First-principles data

Task: estimate the r²SCAN+U+rVV10 result for CdV2F12 (cadmium vanadium fluoride) (P21).
Answer: unit cell volume 383.4 Å³, number of atoms in the cell 30 and volume per atom 12.78 Å³